First-principles data

r2SCAN+D4 predicts that MoP2Se2 (space group #194) (anion: P) has an energy change on hydrolysis to give PH3 of -0.70 eV per H₂O.